DFT results

| Formula | Space group | Theory | Result |
|---|---|---|---|
| GeSe2 | I-42d | DFT-PBEsol | unit-cell volume 319.2 Å³; number of atoms in the cell 12 |
| stannite-type CuMn2InSe4 | - | MACE-MPA-0 (machine-learned potential) | unit-cell volume 410.3 Å³; number of atoms in the cell 16; volume per atom 25.64 Å³ |
| AgCdTeI | R3m, rhombohedral | r²SCAN+rVV10 | unit cell volume (hexagonal axes) 416.6 Å³; number of formula units Z 3; volume per atom 34.72 Å³ |
| TaNb3AsN3 | Pmm2, orthorhombic | PET-OMat-S (machine-learned potential) | unit cell volume 102.2 Å³; number of formula units Z 1 |
| Mn2PAs | P-6m2, hexagonal | DFT (LDA) | unit-cell volume 53.33 Å³; number of formula units Z 1 |
| CoNi2B3 | Amm2, orthorhombic | PET-OMat-S (machine-learned potential) | unit cell volume (Z = 4) 190.8 Å³ |
| CaO | P63/mmc, hexagonal | DFT-r2SCAN | cell volume 54.96 Å³; number of atoms in the cell 4 |
| Sc4Se3SCl4 | Fmm2 | r²SCAN+D3(BJ) | unit cell volume 1161 Å³; number of formula units Z 4 |
| CrIr3 | Pm-3m, cubic | r²SCAN+rVV10 | unit cell volume (4 atoms) 54.66 Å³ |
| KNa7Se4 | P-43m, cubic | PET-OMAD-S (machine-learned potential) | unit-cell volume 329.0 Å³; number of atoms in the cell 12 |
| GaAlP2 | P-4m2 | DFT-PBE | unit cell volume 83.46 Å³; number of formula units Z 1 |
| Li2RuSi | P42/mmc | DFT-r2SCAN | cell volume 97.04 Å³; number of formula units Z 2; volume per atom 12.13 Å³ |
| Cs2SiAsP | Ima2, orthorhombic | MACE-MPA-0 (machine-learned potential) | volume of the conventional unit cell (20 atoms) 687.0 Å³ |
| Pd3Ga2 | I4/mmm, tetragonal | DFT-r2SCAN | cell volume (10 atoms) 145.6 Å³ |
| BaPtTeS6 | P-31m, trigonal | DFT-r2SCAN | unit cell volume (Z = 2) 482.5 Å³ |
| Ta3C2 | R-3m, rhombohedral | DFT-r2SCAN | volume of the conventional unit cell (hexagonal axes, 30 atoms) 382.2 Å³ |
| akimotoite (MgSiO3) | R-3 | DFT-r2SCAN | conventional cell volume (hexagonal axes, Z = 6) 262.8 Å³; volume per atom 8.760 Å³ |
| MgAg2SiOSe3 | Cm, monoclinic | DFT-HSE06 | conventional cell volume 350.4 Å³; number of formula units Z 2; volume per atom 21.90 Å³ |
| Lu2C | P-3m1, trigonal | r²SCAN-L | unit cell volume 62.32 Å³; number of atoms in the cell 3 |
| Sn5O6 | P21/c, monoclinic | r²SCAN+rVV10 | unit cell volume (22 atoms) 380.2 Å³; volume per atom 17.28 Å³ |
| PdTeI | P42/mmc, tetragonal | rev-vdW-DF2 | cell volume 353.9 Å³; number of atoms in the cell 12 |
| Sb32O47Te | P1, triclinic | r²SCANh | cell volume V (80 atoms) 1462 Å³; volume per atom 18.27 Å³ |
| TiGe53 | F-43m | r²SCANh | conventional cell volume (Z = 4) 4918 Å³ |
| wurtzite ZnSe | P63mc, hexagonal | PET-MAD-S 1.6 (machine-learned potential) | unit-cell volume 91.15 Å³; number of formula units Z 2 |